Calculated properties

formula	space group	functional	volume per atom [A^3/atom]
K15Sc7Ir8O30	C2/m	HSE06	13.1